Simulation summary

## (100) Ba6Fe8S15 surface (I4/m), outermost layer S, subsurface a half layer of Ba, 2 S and 2 Fe
r2SCAN results
outward relaxation of surface S atoms relative to the slab center: 0.01 Å

## Mg2AgGaS4 (I-42m), (100) surface, 14.2 Å film
LDA results
surface electron affinity (EA): 4.9 eV